Computed values

r2SCAN+U run on CdMn2O4 [I41/amd], at 600 K finished: lattice thermal conductivity (a) = 5.4 W/(m K), lattice thermal conductivity (b) = 5.4 W/(m K), lattice thermal conductivity (c) = 2.6 W/(m K)
r2SCAN run on TiPtSi [#216] (remark: without LO-TO splitting) finished: top optical phonon = 294 cm⁻¹
r2SCAN run on ZnGaAlO4 [#74], temp. 300 K finished: lattice thermal conductivity within one 100 nm grain (a) = 12 W/(m K), lattice thermal conductivity within one 100 nm grain (b) = 11 W/(m K), lattice thermal conductivity within one 100 nm grain (c) = 9.5 W/(m K)
r2SCAN run on Ba3Pd4In2 [#12] finished: field gradient Vzz (In) = 14.7 ×10²¹ V/m², field gradient's asymmetry (In) = 0.13, quadrupole coupling size (In) = 275 MHz, highest NQR line (In) = 45.8 MHz